First-principles data

- monoclinic K3BAs2 (space group No. 15): HSE06 calculated bandgap energy 2.1 eV
- rock-salt KBr (space group Fm-3m): PBE calculated bandgap energy 4.3 eV [measured: band gap = 7.3 eV (300 K)]